DFT results

| compound | space group | theory | estimated depth of the Ce³⁺ 5d level below the conduction band edge [eV] |
|---|---|---|---|
| monoclinic RbYSiS4 | P2_1 | PBEsol, at the ground state's structure | 0.63 |